Calculated properties

Formula & Symmetry & Method & Result \\
\hline
TlS$_2$ & I4/mcm, No. 140 & r²SCAN+rVV10 & total magnetic moment 0.00 μB per formula unit \\
RuSe & P6$_3$/mmc, No. 194 & r²SCAN & total magnetic moment per formula unit 0.00 μB \\